DFT results

r²SCAN gives W₅Sb₄ (No. 87) an absorptive part ε2 of the interband dielectric function averaged from 800 to 2500 nm of 33.